DFT results

r2SCAN run on Y3Sc2Rh3 in Cmcm finished: net magnetic moment = 0.00 μB/formula unit
r2SCAN+rVV10 run on Rb2ReBr4F2 in C2/m finished: net magnetic moment = 0.00 μB/formula unit
r2SCAN run on orthorhombic copper aluminum disulfide in Pmc21 finished: net magnetic moment = 0.00 μB/formula unit
r2SCAN run on orthorhombic uranyl chloride in Pnma finished: net magnetic moment = 0.00 μB/formula unit
r2SCAN+U run on triclinic Fe7(AsO4)6 in P-1 finished: net magnetic moment = 0.00 μB/formula unit
r2SCAN run on Mg3ZnO4 in Pm-3m finished: net magnetic moment = 0.00 μB/formula unit
r2SCAN run on orthorhombic AuGa3O6 in Pmna finished: net magnetic moment = 0.00 μB/formula unit
r2SCAN run on orthorhombic Y6MgZn2 in Immm finished: net magnetic moment = 0.00 μB/formula unit